SrCuHgF6 (C2) was studied in DFT-r2SCAN, where its ΔE_f equals -2.5 eV/atom.